First-principles data

- monoclinic Lu₂CuB₄O₁₀ (P2₁/c): r²SCAN+U nearest neighbours (B–O) 1.41 Å, nearest neighbours (Cu–O) 1.93 Å, nearest neighbours (Lu–O) 2.17 Å
- amorphous Ga71Mg29 oxide: r²SCAN (remark: a learned potential made the glass) static dielectric constant 11.033
- tetragonal Pt₂Cu₂InSn (I4mm): PBEsol elastic constant C33 178.8 GPa, elastic constant C44 64.23 GPa, Poisson's ratio (Hill average) 0.364, longitudinal speed of sound in a polycrystal 4.083 km/s, transverse speed of sound in a polycrystal 1.889 km/s, elastic Debye temperature 249.0 K
- tetragonal NpNi₂Ge₂ (P4/mmm): HSE06 computed band gap 0.0 eV